* Ti2MnNiIr2Ga2 (P-4m2): r2SCAN energy above hull 44 meV/atom, cohesive energy 5.32 eV/atom, states at Fermi level 0.36 per eV per atom, unenhanced Sommerfeld coefficient 6.88 mJ/(mol K²), density 10.93 g/cm³, formation energy with spin-orbit coupling -0.672 eV/atom